Computed values

cubic magnesium peroxide by r²SCAN+U → cell volume V 112.9 Å³, number of formula units Z 4